Computed values

monoclinic Y₂AuGa [P2₁/m] was studied in r2SCAN, where its real relative permittivity (n² − k²) at 633 nm equals -4.4 and its Im(ε) at 633 nm equals 16. orthorhombic Ba₄MgZnBi₄ [I222] was studied in HSE06, where its average distance between Zn and its 4 nearest neighbours equals 2.878 Å. Within r2SCAN, CsLiSO4 [P21/c] is found to have a V_zz at the Cs nucleus of 1.27 ×10²¹ V/m², an asymmetry parameter η of the Cs EFG tensor of 0.81, an absolute value of the nuclear quadrupole coupling constant of cesium of 0.105 MHz, a maximum cesium nuclear quadrupole resonance (NQR) frequency of 0.021 MHz, a V_zz at the Li nucleus of 0.041 ×10²¹ V/m² and an asymmetry parameter η of the Li EFG tensor of 0.80. Within RPA+ on r2SCAN's orbitals, diffusion of As-site Te via As vacancies in zinc blende GaAs (q = +2) (remark: The guest and the vacancy have formal charges of one sign, so they may repel, and be kept together only by the definition; The lowest form's or the saddle's largest moves, in the smaller cell and then in HSE06, add up to over 0.8 Å, so HSE06's value is less sure; this method missed its lab check) is found to have a barrier to long-range migration in 3D of 2.73 eV.